formula  symmetry  functional  result
La3Pd4Ga2  C2/m  DFT (r2SCAN)  lanthanum 5d density of states at the Fermi energy per eV per lanthanum atom 0.94; lanthanum 4f density of states at the Fermi energy per eV per lanthanum atom 0.11; palladium 4d density of states at the Fermi energy per eV per palladium atom 0.19; gallium 4s density of states at the Fermi energy per eV per gallium atom 0.047; gallium 4p density of states at the Fermi energy per eV per gallium atom 0.89
Zn₂GeAs₃  #9  DFT (r2SCAN)  zinc 3d density of states at the Fermi energy per eV per zinc atom 0.038; germanium 4s density of states at the Fermi energy per eV per germanium atom 0.009; germanium 4p density of states at the Fermi energy per eV per germanium atom 0.060; arsenic 4s density of states at the Fermi energy per eV per arsenic atom 0.008; arsenic 4p density of states at the Fermi energy per eV per arsenic atom 0.62
La₂WN₃  #71  DFT (r2SCAN)  lanthanum 5d density of states at the Fermi energy per eV per lanthanum atom 0.37; lanthanum 4f density of states at the Fermi energy per eV per lanthanum atom 0.074; tungsten 5d density of states at the Fermi energy per eV per tungsten atom 0.91; nitrogen 2p density of states at the Fermi energy per eV per nitrogen atom 0.13
Ta₂Nb₅Co₆  #166  DFT (r2SCAN)  tantalum 5d density of states at the Fermi energy per eV per tantalum atom 0.78; niobium 4d density of states at the Fermi energy per eV per niobium atom 0.87; cobalt 3d density of states at the Fermi energy per eV per cobalt atom 0.78
Cu2GaSe3  Imm2  DFT (r2SCAN)  copper 3d density of states at the Fermi energy per eV per copper atom 0.58; gallium 4s density of states at the Fermi energy per eV per gallium atom 0.012; gallium 4p density of states at the Fermi energy per eV per gallium atom 0.043; selenium 4p density of states at the Fermi energy per eV per selenium atom 0.54
Sc4SiN2S  P-6m2  DFT (r2SCAN)  scandium 3d density of states at the Fermi energy per eV per scandium atom 0.48; silicon 3p density of states at the Fermi energy per eV per silicon atom 0.15; nitrogen 2p density of states at the Fermi energy per eV per nitrogen atom 0.022; sulfur 3p density of states at the Fermi energy per eV per sulfur atom 0.029
Sr₅LaSe₆  #12  r²SCAN+rVV10  strontium 4d density of states at the Fermi energy per eV per strontium atom 0.31; lanthanum 5d density of states at the Fermi energy per eV per lanthanum atom 0.82; lanthanum 4f density of states at the Fermi energy per eV per lanthanum atom 0.11; selenium 4p density of states at the Fermi energy per eV per selenium atom 0.026
Ca6AgGa5  Cmmm  DFT (r2SCAN)  calcium 3d density of states at the Fermi energy per eV per calcium atom 0.38; silver 4d density of states at the Fermi energy per eV per silver atom 0.041; gallium 4s density of states at the Fermi energy per eV per gallium atom 0.043; gallium 4p density of states at the Fermi energy per eV per gallium atom 0.64